First-principles data

Mg2GaSbN4 (Pmn2_1), carbon replacing nitrogen, Wyckoff position 4b at (0.25, 0.18, 0.61) / HSE / transition level above valence band (0/-1) 1.73 eV / transition level below conduction band (0/-1) 0.91 eV
Ti2Ta2N3 (I4/mmm), on the lattice of Ti2W2N3 / AM05 / density of states within about 0.2 eV of the Fermi level 0.469 states/eV per atom
K2CdAu4S4 (Ibam), at 300 K / r²SCAN / lattice thermal conductivity (a) 0.53 W/(m K) / lattice thermal conductivity (b) 0.48 W/(m K) / lattice thermal conductivity (c) 0.33 W/(m K)
NbPd4Al5 (P4/mmm) / r²SCAN / interband ε2 (3 eV) 7.9 / interband ε2 (5 eV) 6.1
InAs/In0.75Al0.25As heterojunction, coherently strained to (110)-oriented In0.75Al0.25As / HSE06+SOC / electron barrier from the first layer into the second 0.275 eV / hole barrier from the first layer into the second 0.211 eV / calculated first layer's gap 0.361 eV / calculated second layer's gap 0.848 eV
cubic TiC (100) deposited on rhombohedral LiRhO2 (0001) / r²SCAN+rVV10 (remark: this method failed a lab check: work of separation) / work of separation 0.81 J/m²
BaBi2O4 (C2/m), tin replacing bismuth, lattice site 4i, frac. coords [0.43, 0, 0.74] / HSE / transition level above valence band (+1/-1) 2.21 eV / transition level below conduction band (+1/-1) 1.51 eV
CoPb8 (P-62m) / PET-OMat-S (machine-learned potential) / bulk modulus 38 GPa
KIn4 (I4/mmm) / r²SCAN / interband ε2 (3 eV) 15 / interband ε2 (5 eV) 3.1
monolayer MoSi2N4 on HfTe2 / r²SCAN+rVV10 / unrelaxed work of separation 0.271 J/m² / spacing 3.531 Å / work function of the contact 4.846 eV / change of vacuum level on adding the sheet -0.135 eV
MnAl2O5 (Cc) / HSE / calculated least direct gap 3.13 eV
diamond (carbon), pair made of a substitutional magnesium impurity and a substitutional silicon impurity / r²SCAN / transition level above valence band (+1/0) -0.08 eV / transition level above valence band (0/-1) 3.62 eV / transition level above valence band (-1/-2) 4.28 eV
Cs2Ba3Cu2Sb2S10 (C2/m), oxygen replacing sulfur, 8j position, fractional coordinates 0.17, 0.26, 0.23, at the defect's most favourable allowed chemical potentials / r²SCAN+rVV10 with HSE06 band edges (remark: further charges may be stable) / formation energy with Fermi level at valence band top (charge 0) 0.86 eV
Y2TaNbO8 (P2/c), 2 + 2 superlattice / r²SCAN / volume 12 Å³/atom
antifluorite dicalcium stannide, mobile holes (h⁺) / r²SCAN+SOC (remark: The undoped crystal's own electrons and holes change the coefficient by 10 μV/K or more up to 10¹⁸ per cm³ at 600 K and up to 10²⁰ at 900 K, and the second set's often at heavier doping and lower temperature too. Those values, of which some even have their sign reversed, hang on the gap, and on giving electrons and holes the same relaxation time. r2SCAN usually makes a gap too narrow. HSE06 gives these bands a gap of 0.93 eV) / highest power factor over relaxation time (300 K) 27 ×10¹⁰ W/(m K² s) / highest power factor over relaxation time (600 K) 45 ×10¹⁰ W/(m K² s) / highest power factor over relaxation time (900 K) 52 ×10¹⁰ W/(m K² s)
NaMoO2 (P-1), temperature: 300 / r²SCAN / lattice thermal conductivity along c at 300 K by the Boltzmann equation in r2SCAN 6.88 W/(m K)
Tl2Ni3PtSe6 (P-3m1) / r²SCAN / mean Bader basin volume (Tl) 28.6 Å³ / mean Bader basin volume (Ni) 12.2 Å³ / mean Bader basin volume (Pt) 18.4 Å³ / mean Bader basin volume (Se) 26.2 Å³
CuBe (Pm-3m) / r²SCAN / elastic constant (C11) 204 GPa / elastic constant (C12) 132 GPa / elastic constant (C44) 136 GPa
Ta2NiAl3 (P6_3/mmc) / PET-OMat-S (machine-learned potential) / energy of formation -0.5 eV/atom
CaAg2Te2 (P-3m1) / r²SCAN+rVV10 / nearest neighbours (Ag–Te) 2.83 Å / nearest neighbours (Ca–Te) 3.16 Å
CaPdSn (Pnma) / r²SCAN / calculated band gap with spin-orbit coupling 0.00 eV
ordered NbOI1.5Br0.5 (P1) / rVV10 (remark: doubtful) / hole mass (harmonic mean over directions) 3.546 m_e
Mg2AuAl (P6_3/mmc) / r²SCAN / density 6.10 g/cm³
ZnTiSn(PO4)3 (R3c) / r²SCAN+U / hole mass (in the ab plane) 45 m_e / hole mass (along c) 37 m_e
CuPd3O6 (P1) / r²SCAN+U / mean Bader charge (Cu) 1.21 e / mean Bader charge (Pd) 1.33 e / mean Bader charge (O) -0.87 e
SrFe2PN (Cmcm) / r²SCAN / field gradient Vzz (Sr) 5.47 ×10²¹ V/m² / field gradient's asymmetry (Sr) 0.59 / quadrupole coupling size (Sr) 40.3 MHz / highest NQR line (Sr) 6.53 MHz / field gradient Vzz (Fe) -2.51 ×10²¹ V/m² / field gradient's asymmetry (Fe) 0.57
Sr2Bi2O2Se3 (C2/m) / r²SCAN / rms displacement along one axis at 298 K (Sr) 0.110 Å / rms displacement along one axis at 298 K (Bi) 0.107 Å / rms displacement along one axis at 298 K (O) 0.108 Å / rms displacement along one axis at 298 K (Se) 0.124 Å
Hf3TiC4 (Cmmm) / r²SCAN / reflectance (450 nm) 40 % / reflectance (550 nm) 43 % / reflectance (633 nm) 45 % / reflectance (650 nm) 46 %
V2CoRh9 (P4/mmm) / HSE / calculated band gap 0.0 eV
TaMoIrPt (Pmmm) / r²SCAN / electrons per atom (filled shells, Ta 5d) 3.9 / band centre from the Fermi level (filled shells, Ta 5d) -3.06 eV / electrons per atom (filled shells, Mo 4d) 5.3 / band centre from the Fermi level (filled shells, Mo 4d) -2.70 eV / electrons per atom (filled shells, Ir 5d) 7.9 / band centre from the Fermi level (filled shells, Ir 5d) -3.44 eV
YRhSn3 (I4mm) / r²SCAN / states at the Fermi level 0.31 per eV per atom
YSc2In3Se6 (C2/m), tin replacing indium, 2d site at (0, 0.5, 0.5) / r²SCAN+rVV10 with HSE06 band edges (remark: further charges may be stable) / zero phonon line (electron capture at charge -1) 0.42 eV / relaxation energy (electron capture at charge -1) 0.34 eV / mean phonon energy (electron capture at charge -1) 8 meV / lower bound on the Huang Rhys factor (electron capture at charge -1) 39.9 / classical barrier to nonradiative capture (electron capture at charge -1) 0.00 eV